Ra2YIrO6 (radium yttrium iridium oxide) in Fm-3m, #225 by DFT (r2SCAN) → nearest neighbours (Ir–O) 1.98 Å, nearest neighbours (Y–O) 2.24 Å, nearest neighbours (Ra–O) 2.99 Å
La6SbSe5 in C2/m, #12 by r2SCAN+rVV10 → states at the Fermi level 0.52 per eV per atom
MnCrTi(PO4)3 in R3c by r2SCAN+U → other spins edge below the valence band top 0.33 eV, other spins edge above the conduction band bottom 0.01 eV
Fe3Rh4Ga in P4/mmm by DFT (r2SCAN) → bulk modulus 215 GPa
Lu1.8Sc0.2Si2O7 in C2/m, #12, substitutionally disordered alloy by hybrid DFT (HSE06) → calculated band gap 6.6 eV
Na3IrCl6 in P21/c by DFT (r2SCAN) → calculated band gap 2.4 eV
ordered Ge0.5Si0.5O2 in P3121, #152 by DFT (r2SCAN) → net magnetic moment 0.0 μB per atom
ordered GeTe0.8S0.2 in Imm2, #44, Te vacancy (VTe), site 4d at 0 0.1 0.13 by DD-RSH-CAM (remark: further charges may be stable) → transition level above valence band (0/-1) 0.00 eV, transition level below conduction band (0/-1) 0.37 eV, transition level above valence band (-1/-2) 0.00 eV, transition level below conduction band (-1/-2) 0.37 eV
Na4MoSe5 (sodium molybdenum selenide) in P-1, #2 by DFT (r2SCAN) → density 3.92 g/cm³, energy above competing phases 115 meV/atom, cohesive energy 3.14 eV/atom
K2AgAlH6 (potassium silver aluminum hydride) in I4/mmm, #139 by r2SCAN shifted to the HSE06 gap → refractive index at long wavelengths 2.09, electronic permittivity 4.38, refractive index at 589 nm 2.35, birefringence at long wavelengths 0.006, birefringence at 589 nm 0.022, onset of direct absorption at 1 per μm 2.23 eV
BaZn3Sn4O12 (barium zinc tin oxide) in Im-3, #204, Al at the Zn position (AlZn) by r2SCAN with HSE06 band edges (remark: further charges may be stable) → transition level above valence band (+1/0) 2.95 eV, transition level below conduction band (+1/0) 0.01 eV
SbAs (antimony arsenide) in Pbam, #55 by r2SCAN with spin-orbit coupling → inversion energy by r2SCAN (negative if inverted) -0.02 eV